{"formula": "AgRuF5", "sg": "C2/c", "xc": "r²SCAN", "mean Bader basin volume (Ag) [Å³]": 19.4, "mean Bader basin volume (Ru) [Å³]": 11.0, "mean Bader basin volume (F) [Å³]": 15.0}
{"formula": "VPd12Te3", "sg": "P4/mmm", "xc": "r²SCAN", "mean Bader basin volume (V) [Å³]": 10.2, "mean Bader basin volume (Pd) [Å³]": 16.0, "mean Bader basin volume (Te) [Å³]": 19.5}
{"formula": "Cs2Mn(SO4)2·6H2O", "sg": "P2_1/c", "xc": "r²SCAN+U", "mean Bader basin volume (Cs) [Å³]": 36.8, "mean Bader basin volume (Mn) [Å³]": 10.3, "mean Bader basin volume (H) [Å³]": 1.7, "mean Bader basin volume (S) [Å³]": 3.6, "mean Bader basin volume (O) [Å³]": 18.2}
{"formula": "Y3MgN", "sg": "R-3c", "xc": "r²SCAN", "mean Bader basin volume (Y) [Å³]": 21.1, "mean Bader basin volume (Mg) [Å³]": 35.6, "mean Bader basin volume (N) [Å³]": 16.9}
{"formula": "GeNb2O6", "sg": "R3", "xc": "r²SCAN", "mean Bader basin volume (Ge) [Å³]": 20.1, "mean Bader basin volume (Nb) [Å³]": 9.2, "mean Bader basin volume (O) [Å³]": 14.0}
{"formula": "Tl2Al2O(PO4)2", "sg": "P-1", "xc": "r²SCAN", "mean Bader basin volume (Tl) [Å³]": 31.5, "mean Bader basin volume (Al) [Å³]": 3.5, "mean Bader basin volume (P) [Å³]": 2.7, "mean Bader basin volume (O) [Å³]": 17.2}
{"formula": "KAg2GeF8", "sg": "P-1", "xc": "r²SCAN", "mean Bader basin volume (K) [Å³]": 18.6, "mean Bader basin volume (Ag) [Å³]": 18.8, "mean Bader basin volume (Ge) [Å³]": 5.5, "mean Bader basin volume (F) [Å³]": 13.9}
{"formula": "SrPd2ZnGa", "sg": "I-4m2", "xc": "r²SCAN", "mean Bader basin volume (Sr) [Å³]": 18.8, "mean Bader basin volume (Pd) [Å³]": 24.3, "mean Bader basin volume (Zn) [Å³]": 15.7, "mean Bader basin volume (Ga) [Å³]": 17.3}
{"formula": "NpSe3", "sg": "P2_1/m", "xc": "r²SCAN+rVV10", "mean Bader basin volume (Np) [Å³]": 19.5, "mean Bader basin volume (Se) [Å³]": 29.6}
{"formula": "BaYAuS3", "sg": "Cmcm", "xc": "r²SCAN", "mean Bader basin volume (Ba) [Å³]": 26.0, "mean Bader basin volume (Y) [Å³]": 14.4, "mean Bader basin volume (Au) [Å³]": 22.1, "mean Bader basin volume (S) [Å³]": 27.7}
{"formula": "Tl2Cu2HfS4", "sg": "C2/m", "xc": "r²SCAN", "mean Bader basin volume (Tl) [Å³]": 28.3, "mean Bader basin volume (Cu) [Å³]": 12.1, "mean Bader basin volume (Hf) [Å³]": 12.3, "mean Bader basin volume (S) [Å³]": 24.2}
{"formula": "Tb2OsB6", "sg": "Pbam", "xc": "r²SCAN", "mean Bader basin volume (Tb) [Å³]": 13.7, "mean Bader basin volume (Os) [Å³]": 16.1, "mean Bader basin volume (B) [Å³]": 9.0}
{"formula": "K2AgIn3Se6", "sg": "C2/c", "xc": "r²SCAN+rVV10", "mean Bader basin volume (K) [Å³]": 22.2, "mean Bader basin volume (Ag) [Å³]": 23.7, "mean Bader basin volume (In) [Å³]": 20.9, "mean Bader basin volume (Se) [Å³]": 37.7}
{"formula": "Fe2Sb", "sg": "I4/mmm", "xc": "r²SCAN", "mean Bader basin volume (Fe) [Å³]": 12.3, "mean Bader basin volume (Sb) [Å³]": 24.6}
{"formula": "SrMnIrAs2", "sg": "I-4m2", "xc": "r²SCAN", "mean Bader basin volume (Sr) [Å³]": 18.9, "mean Bader basin volume (Mn) [Å³]": 11.8, "mean Bader basin volume (Ir) [Å³]": 22.6, "mean Bader basin volume (As) [Å³]": 23.7}
{"formula": "FeHfF6", "sg": "Immm", "xc": "r²SCAN+U", "mean Bader basin volume (Fe) [Å³]": 9.6, "mean Bader basin volume (Hf) [Å³]": 9.8, "mean Bader basin volume (F) [Å³]": 16.5}